| Crystal | Symmetry | Method | Remark | Result |
|---|---|---|---|---|
| Cu3Au-type MnPt3 | - | r2SCAN | - | cell volume 59.83 Å³; number of formula units Z 1; volume per atom 14.96 Å³ |
| Ni2Ge2TeSe | P21, monoclinic | PET-OMat-S (machine-learned potential) | - | volume of the unit cell 212.7 Å³; number of atoms in the cell 12 |
| C15 MgZn2 | - | MS0 | - | conventional cell volume 384.9 Å³; number of atoms in the cell 24 |
| Sn3SeTe2 | I4/mmm, tetragonal | SevenNet-0 (machine-learned potential) | - | volume of the conventional unit cell (12 atoms) 376.1 Å³; volume per atom 31.34 Å³ |
| Ta2CuB2 (tantalum copper boride) | P4/mbm, tetragonal | r2SCAN | - | unit-cell volume 113.0 Å³; number of formula units Z 2 |
| Ba6GaBr5 (barium gallium bromide) | C2/m, monoclinic | r2SCAN+rVV10 | - | cell volume 893.3 Å³; number of atoms in the cell 24 |
| Mn-Pd compound MnPd5 | Cmmm, orthorhombic | HSE06 | - | cell volume (Z = 2) 180.4 Å³ |
| MgAuZn2 | I-4m2 | PET-MAD-S 1.6 (machine-learned potential) | - | unit cell volume (Z = 2) 127.3 Å³ |
| Au3NbTe4 (gold niobium telluride) | P-42m, tetragonal | r2SCAN+rVV10 | - | cell volume V (Z = 1) 223.4 Å³ |
| K3AlGa2Sb3H3 | Cm | LDA | - | cell volume V (24 atoms) 576.3 Å³; volume per atom 24.01 Å³ |
| Cr-Ni-In compound CrNi6In | P4/mmm, tetragonal | r2SCAN | - | unit cell volume (8 atoms) 94.00 Å³ |
| NiAs-type CrSe | P63/mmc, hexagonal | r2SCAN | - | volume of the conventional unit cell 77.08 Å³; number of formula units Z 2; volume per atom 19.27 Å³ |
| Cd4SeS2Te | Pm | Stillinger-Weber (force field) | - | unit cell volume 221.1 Å³; number of atoms in the cell 8; volume per atom 27.64 Å³ |
| Fr6H2Br3F | Cm, monoclinic | PBEsol | - | unit cell volume 956.3 Å³; number of formula units Z 2; volume per atom 39.84 Å³ |
| U-Ga compound UGa3 | Pm-3m, cubic | HISS | - | unit cell volume (Z = 1) 77.67 Å³ |
| Sr2Bi2O2S3 | C2/m, monoclinic | HSE06 | - | unit cell volume 411.7 Å³; number of formula units Z 2; volume per atom 22.87 Å³ |
| Mg-Ru-Cu compound Mg8RuCu2 | Immm, orthorhombic | r2SCAN | - | cell volume V (22 atoms) 396.9 Å³; volume per atom 18.04 Å³ |
| VSeS | F-43m | r2SCAN | - | volume of the conventional unit cell 940.8 Å³; number of formula units Z 16; volume per atom 19.60 Å³ |
| Ge5Sn | I-4m2, tetragonal | r2SCAN | - | unit cell volume 297.4 Å³; number of formula units Z 2 |
| BeCd2S2Se | P3m1 | PET-OMAD-S (machine-learned potential) | - | unit cell volume 132.4 Å³; number of formula units Z 1 |
| Cu-Al compound Cu2Al3 | R-3m, rhombohedral | EAM (force field) | - | conventional cell volume (hexagonal axes, 15 atoms) 201.7 Å³ |
| ordered Sn0.8Ge0.2Se2 | C2/m, monoclinic | r2SCAN+D3(BJ) | - | unit cell volume (30 atoms) 770.2 Å³; volume per atom 25.67 Å³ |
| WNbC2 | R-3m | PBE | - | cell volume (hexagonal axes) 261.2 Å³; number of atoms in the cell 24 |
| rock-salt LuSe | Fm-3m | N12 | doubtful: it relaxed to a cell whose proportions differ from the given one's by over 8% | unit cell volume (Z = 4) 172.6 Å³; volume per atom 21.58 Å³ |